First-principles data

Formula	Space group	Method	Remark	ΔEf [eV atom⁻¹]
Ni5Rh5Pt2	C2/m	r2SCAN	-	-0.01
SrBaCu2As2	P-3m1	r2SCAN	-	-0.93
Hf6CN2	P-31m	r2SCAN+SOC	-	-1.17
In2ZrSe3	P21/m	HSEsol	-	-0.93
AlRu2Mo	P4/mmm	LDA	doubtful: it includes the strain energy of another functional's geometry	-0.34
Cu2Co2MoTa3	P4mm	OFR2	doubtful: it includes the strain energy of another functional's geometry	0.06
ZrTaNbReS8	Cm	optB88-vdW	doubtful: it includes the strain energy of another functional's geometry	-1.26
GaZn2Pd4Mg	Amm2	PET-OMat-S (machine-learned potential)	-	-0.63
Sn8PdCa2	P4/mmm	r2SCAN	-	-0.31
WPdS2Se2	P-3m1	r2SCAN+rVV10	-	-0.31
Ir3Sr2O8	R-3m	r2SCAN	-	-1.59
FeTiB2O6	P-31c	r2SCAN+U	-	-2.62